Crystal; Symmetry; System; expt.; Method; Result
InSe; Pnnm; -; InSe (hexagonal): Debye temperature 190 K; r²SCAN+rVV10; "highest phonon frequency 234 cm-1; mean phonon frequency 126 cm-1; Debye temperature of the mean phonon frequency 241 K; widest phonon gap 8 cm-1; zero point energy 23.3 meV/atom; isochoric specific heat at 298 K 0.248 J/(g K)"
Rb2SiH5F; I4mm, No. 107; neutral F-site vacancy, 36-atom cell; -; DD-PBE0; "computed gap between filled and empty levels 2.673 eV; net spin moment of the cell 1 μB; largest spin moment on one atom 0.106 μB"